r2SCAN+rVV10 run on Cs2TiSiS6 in P-1 finished: magnetic moment = 0.00 μB per formula unit
r²SCAN run on AlVO4 in Pnnm, #58 finished: total spin moment = 0.00 μB/formula unit
r2SCAN+rVV10 run on MnPt2Zn8 in Immm (remark: not the ground state) finished: net magnetic moment = 3.50 μB per formula unit
r²SCAN run on Co2IBr3 in P2221 finished: net moment m per formula unit = 0.00 μ_B
r2SCAN+rVV10 run on SrLaZnRuO6 in Pc, #7 finished: net magnetic moment = 0.00 μB/formula unit
r²SCAN run on La2AlRhO6 in R-3, #148 finished: magnetic moment = 0.00 μB per formula unit
r2SCAN+rVV10 run on SrLaBi in I4/mmm, #139 (remark: the magnetic order is undecided) finished: magnetic moment = 0.65 μB per formula unit
LDA run on 1T-VSe2 finished: net moment = 0.64 μB/formula unit
r²SCAN run on Th5Si4 in P6/mmm, #191 finished: net moment = 0.00 μB/formula unit
HSE06 run on Fe5Sn in P4/mmm, #123 (remark: another spin order may be lower) finished: magnetic moment = 14.81 μB/formula unit
r²SCAN run on ZnV7O16 in Pm, #6 finished: total spin moment = 5.00 μB/formula unit
PBE run on BaFe2HfO6 in R32, #155 (remark: not the ground state) finished: total magnetic moment per formula unit = 7.24 μB
r²SCAN run on ZrFe4As2 in P42/mnm, #136 finished: total magnetic moment = 9.85 μB per formula unit
r2SCAN+rVV10 run on ScSbN in P3m1, #156 finished: net magnetic moment = 0.00 μB/formula unit
PBEsol run on TiFeSb in F-43m finished: total moment μ_tot = 0.95 μB per formula unit
r²SCAN run on NaBa2BiSe in P63/mmc, #194 finished: magnetic moment = 0.00 μB per formula unit
r2SCAN+U run on Mg2MnSbO6 in P1, #1 finished: total spin moment = 0.00 μB/formula unit
r²SCAN run on Rb3AgZn2F9 in P-3m1 finished: magnetic moment per formula unit = 1.00 μB
WC run on ErS in Fm-3m, #225 (remark: not the ground state) finished: net moment m per formula unit = 2.20 μ_B
PBEsol run on ThPtGa in P-62m, #189 finished: net magnetic moment = 0.00 μB/formula unit
r2SCAN+D4 run on GeSe in P-3m1 finished: total magnetic moment = 0.00 μB/formula unit
PBEsol run on MoBO4 in I-4, #82 (remark: another spin order may be lower) finished: total magnetic moment per formula unit = 1.00 μB
r²SCAN run on FeCd6 in Cmcm, #63 (remark: another spin order may be lower) finished: total spin moment per formula unit = 2.48 μB
r2SCAN+U run on Cu2Mn3F10 in P-1, #2 (remark: the magnetic order is undecided) finished: total spin moment = 0.00 μB per formula unit